We ran HSE06 + SOC on holes in BiCa₄SbS (I4mm, #107) and found that its highest power factor normalised by the relaxation time at 300 K is 3.2 ×10¹⁰ W/(m K² s), its highest power factor normalised by the relaxation time at 600 K is 9.7 ×10¹⁰ W/(m K² s) and its highest power factor normalised by the relaxation time at 900 K is 17 ×10¹⁰ W/(m K² s).

We ran DFT (PBEsol) on ScMnO3 (P21/c) (remark: not the ground state) and found that its formation energy is -2.6 eV/atom.

When La2Pd2Pb (P4/mbm) is calculated with DFT (r2SCAN), the calculated band gap E_g is 0.0 eV.

When gallium sesquitelluride (Imm2, #44) is calculated with r²SCAN+rVV10, the specific isochoric heat capacity c_v at T = 298 K is 0.230 J/(g K).

We ran Boltzmann equation in r²SCAN+rVV10, with Rb's mass set to 132.9 on SnRb₂As₂ (Ibam, #72) (temperature: 300, mass of: Rb, mass: 132.9) and found that its off-diagonal share of the phonon thermal conductivity at 300 K from r2SCAN Boltzmann transport with one atomic species assigned a different mass is 11.13 %, its r2SCAN BTE 4ph share of heat-carrying phonon scattering at T = 300 K with mass substitution on one element is 15.0 %, its mean free path Λ_50 at which the normalized cumulative κ_lat reaches 0.5 (r²SCAN BTE, one element's mass modified, T = 300 K) is 6.4 nm, its r2SCAN phonon thermal conductivity in the a direction at 300 K from Boltzmann transport theory with one element's mass artificially altered is 0.58 W m-1 K-1, its b-axis lattice thermal conductivity at 300 K (BTE, r2SCAN) with the atomic mass of one element changed is 0.46 W m-1 K-1 and its phonon thermal conductivity in the c direction at 300 K from the BTE with r2SCAN force constants and one element assigned a different mass is 1.34 W m-1 K-1.

We ran PET-OMat-S (machine-learned potential) on CuMo₃V₄ (P4/mmm, #123) and found that its stiffness matrix element C44 is 32.37 GPa, its Poisson's ratio (Hill) is 0.379, its longitudinal acoustic velocity (polycrystalline average) is 5.669 km/s, its isotropic aggregate V_S is 2.503 km/s and its Debye temperature derived from elastic moduli is 347.9 K.

When NiAs-type SnIr (P6₃/mmc, #194) is calculated with G₀W₀@r²SCAN, the G0W0 quasiparticle lifetime of electrons 2 eV above the Fermi level is 9.8 fs, the G0W0 electron inelastic mean free path at 2 eV is 9.4 nm, the G0W0 electron inelastic mean free path at 5 eV is 2.8 nm, the G0W0 quasiparticle lifetime of holes 2 eV below the Fermi level is 5.4 fs and the inelastic mean free path (IMFP) of 2 eV holes from G₀W₀ is 1.7 nm.

We ran r²SCAN+U+rVV10 on Cd₂CuCs₃Cl₉ (C2/m, #12) and found that its magnetic moment is 0.0 Bohr magnetons per atom.

When Rh₄RuV₃ (Amm2, #38) is calculated with DFT (r2SCAN), the Fermi-level density of states is 0.76 per eV per atom.

When Nb₄GaTe₆Se₂ (Imm2, #44) is calculated with r²SCAN+rVV10 shifted to the HSE06 gap, the calculated offset of the absorption onset above the band gap is 0.10 eV, the optical absorption edge at 10 μm⁻¹ (direct transitions only) is 1.16 eV, the direct contribution to the absorption coefficient at 589 nm is 24 per μm and the ideal solar cell efficiency for a 0.5 μm thick absorber with direct absorption only is 17.8 %.

When ZrSc₂Se₄ (Cmmm, #65) is calculated with PET-OMat-S (machine-learned potential), the lowest zone-center optical phonon frequency (negative if imaginary) is 84.04 cm^-1.

We ran DFT (r2SCAN) on RuHf₁₅ (Pm-3m, #221) and found that its DOS within ~0.4 eV of E_F is 1.340 states/eV per atom.

When BiInBa₂As (P2₁/m, #11) is calculated with r²SCAN+rVV10, the Bi quadrupolar coupling magnitude is 422 MHz, the Bi NQR frequency ν_NQR (highest line) is 68.8 MHz, the principal component of the electric field gradient at the arsenic site is 15.4 ×10²¹ V/m², the η of the EFG at As is 0.44, the As quadrupolar coupling magnitude is 116 MHz and the As NQR frequency ν_NQR (highest line) is 59.9 MHz.

We ran r²SCAN+rVV10 with HSE06 band edges on S vacancy in Nb3SBr7 (P3m1) (in the growth that favours it most) and found that its formation energy in the +2 charge state with the Fermi level at the valence band maximum is 2.29 eV, its formation energy in the +1 charge state with the Fermi level at the valence band maximum is 1.46 eV, its formation energy in the 0 charge state with the Fermi level at the valence band maximum is 1.95 eV and its formation energy in the -1 charge state with the Fermi level at the valence band maximum is 3.65 eV.

We ran hybrid DFT (HSE06) on ZnCdHg₂S₄ (I-42m, #121) and found that its calculated band gap E_g is 1.4 eV.

When Sr4ZrPb3O12 (P-1) is calculated with DFT (PBEsol), the V/N is 14 Å³/atom.

We ran DFT (r2SCAN) on FeSiP₆ (C2/m, #12) and found that its spectral reflectance R(λ) at 450 nm is 47 %, its spectral reflectance R(λ) at 550 nm is 45 %, its spectral reflectance R(λ) at 633 nm is 45 % and its spectral reflectance R(λ) at 650 nm is 45 %.

We ran r²SCAN+U on Ca2FeCrO5 (Pnma) and found that its CBM effective mass is 12.00 m_0.

We ran r²SCAN+rVV10 with HSE06 band edges on a Se-on-S antisite defect in In₂ZnSe₂S₂ (P1, #1) (1a position (0.35, 0.37, 0.25), optimal growth conditions for forming this defect) and found that its formation energy in the 0 charge state with the Fermi level at the valence band maximum is -0.05 eV.

When CoCrSi (Pnma, #62) is calculated with DFT (r2SCAN), the Co quadrupolar coupling magnitude is 17.8 MHz, the Co NQR frequency ν_NQR (highest line) is 3.78 MHz, the principal component of the electric field gradient at the silicon site is 2.18 ×10²¹ V/m² and the η of the EFG at Si is 0.13.

When SrMnO₄B (Pnma, #62) is calculated with r²SCAN+U, the 1D u_rms(Sr) at 298 K is 0.083 Å, the 1D u_rms(Mn) at 298 K is 0.072 Å, the 1D u_rms(B) at 298 K is 0.075 Å and the 1D u_rms(O) at 298 K is 0.087 Å.

When VMoF6 (R-3) (at 300 K) is calculated with r²SCAN+U, the κ_L is 9.8 W m-1 K-1, the k_L (no isotope scattering) is 9.9 W m-1 K-1, the κ_lat (grain size 100 nm) is 7.0 W m-1 K-1, the thermal diffusivity of the lattice is 3.8 mm²/s, the C_V/V is 2.59 MJ/(m³ K) and the heat-capacity-weighted relative anharmonic linewidth (% of phonon frequency) is 2.4.

When Rh₄SbAs₃ (Pm, #6) is calculated with DFT (r2SCAN), the elastic tensor component C46 is -0.6 GPa.

When Ga₂PdSr (Cmcm, #63) is calculated with DFT (r2SCAN), the modulus of rigidity is 24.4 GPa, the modulus of elasticity is 64.0 GPa, the transverse contraction ratio is 0.31, the crystallographic density D_x is 6.36 g/cc, the bulk modulus of elasticity is 54.4 GPa and the universal elastic anisotropy (A_U) is 0.92.

We ran DFT (r2SCAN) on CrMg₂BaN₄ (Pmn2₁, #31) and found that its effective electron mass in the a direction is 2.8 m_0, its effective mass of electrons along the crystallographic c axis is 3.4 m_0 and its electron effective mass along [010] is 6.3 m_0.

We ran r²SCAN+rVV10 shifted to the HSE06 gap on KNaHgSe2 (P2/c) and found that its refractive index (589 nm, 6° from c) is 2.06, its refractive index along the b axis at 589 nm is 2.31 and its refractive index n for 589 nm light polarised nearly normal to the b–c plane is 2.45.

When Sr₃LaC₂N₄F₅ (Cm, #8) is calculated with DFT (r2SCAN), the n(La 5d) per atom summed over filled states is 1.1, the occupied La 5d band centre relative to the VBM is -4.25 eV, the n(La 4f) per atom summed over filled states is 0.2, the occupied La 4f band centre relative to the VBM is -3.20 eV, the n(C 2p) per atom summed over filled states is 1.9 and the occupied C 2p band centre relative to the VBM is -4.31 eV.

When Cu₂TlCs₂F₇ (I4/mmm, #139) is calculated with DFT (r2SCAN), the formation energy is -2.2 eV/atom.

When Co₃AsO₆ (R3, #146) is calculated with r²SCAN+U, the formation energy is -1.4 eV/atom.

We ran DFT (r2SCAN) on ZrSrN₂(10-11) surface (R-3m, #166) (top layer half a layer of Sr, then N, from the bulk band edges) and found that its surface ionization potential is 2.2 eV.

When Pd₄La₂Ge₃As (P-4m2, #115) is calculated with DFT (r2SCAN) (remark: metallic, and in good metals electrons carry most of the heat), the bulk-to-shear modulus ratio is 3.68, the longitudinal sound velocity is 4.30 km/s, the speed of sound (transverse waves) is 1.92 km/s, the mean sound speed is 2.17 km/s, the T_Debye is 240 K and the lower limit of lattice thermal conductivity is 0.62 W m-1 K-1.

When non-crystalline B₃₇H₃₀N₂₅C₈ (2.038 g/cc) is calculated with r²SCAN+rVV10 (remark: a learned potential made the glass), the modulus of elasticity is 166 GPa, the average coordination number Z is 3.55, the mean bond distance is 1.524 Å, the formation energy is -0.470 eV/atom and the scalar pressure is 4.7 GPa.